Computed values

compound; symmetry; functional; result
tetragonal Mo-Cr-Rh compound MoCrRh6; P4/mmm; r2SCAN; "shear modulus 161 GPa; Young's modulus 400 GPa; Poisson ratio 0.25; density 11.5 g/cm³; hydrostatic bulk modulus 262 GPa; universal anisotropy index 0.34"
trigonal CaPtTeO6; P312; r2SCAN; "shear modulus 56 GPa; Young's modulus 144 GPa"
triclinic CrZn16Sn15Sb16As16; P1; r2SCAN+rVV10; "shear modulus 30 GPa; Young's modulus 76 GPa"
hexagonal In2TeSe; P-6m2; r2SCAN+rVV10; "shear modulus 14 GPa; Young's modulus 36 GPa"